Calculated properties

formula; symmetry; system; functional; result
LaHCl2; R3m, no. 160; -; r2SCAN + SOC; "energy separation of the spin-split valence bands 3 meV; spin splitting of the conduction band 17 meV"
CaYNi2As2; P-3m1, no. 164; -; r2SCAN; "real part of the dielectric constant at a wavelength of 633 nm 2.6; imaginary permittivity ε″ at 633 nm 9.2"
Cu3Ag; P21/m, no. 11; -; r2SCAN; DOS at the Fermi level 0.29 per eV per atom
Sr2Zn2O2SeS; P3m1, no. 156; lanthanum substitutional on strontium (La_Sr), Wyckoff site 1a, (x, y, z) = (0, 0, 0), atomic chemical potentials minimizing the defect formation energy; r2SCAN with HSE06 band edges; "ΔE_f(q = +1) with the Fermi energy at the VBM -1.83 eV; ΔE_f(q = 0) with the Fermi energy at the VBM 1.24 eV; ΔE_f(q = -1) with the Fermi energy at the VBM 5.10 eV"